DFT results

Crystal, Space group, System, Theory, Remark, Result, experiment
IrO2, Pa-3, -, SevenNet-l3i5 (machine-learned potential), -, heat of formation -0.68 eV per atom, IrO2 (P42/mnm): formation enthalpy -0.8615 eV/atom
orthorhombic SrLaAgSe2S, No. 63, "Cd substituting for Ag, under the most favorable growth conditions for the defect", r2SCAN+rVV10 with HSE06 band edges, further charges may be stable, defect formation energy at the valence band maximum (q = +1) -0.29 eV, -
Hf4In5Al, P4/m, -, r2SCAN meta-GGA, -, Hf-5d N(E_F) per eV per Hf atom 0.81; In-5s N(E_F) per eV per In atom 0.024; In-5p N(E_F) per eV per In atom 0.15; Al-3p N(E_F) per eV per Al atom 0.19, -
kesterite CZTSe, -, Al substituting for Zn, r2SCAN with HSE06 band edges, -, ε(1+/0) − E_v 0.77 eV; E_c − ε(1+/0) 0.01 eV, -